Ruddlesden-Popper Sr2MnO4; r²SCAN+DMFT at 600 K, paramagnetic; instantaneous local moment (DFT+DMFT) 3.099 μ_B; local magnetic moment at long times in dynamical mean-field theory 2.90 μ_B